| crystal | symmetry | theory | interband ε2 (3 eV) | interband ε2 (5 eV) |
|---|---|---|---|---|
| MgPd8Al2 | Immm | r2SCAN meta-GGA | 11 | 4.6 |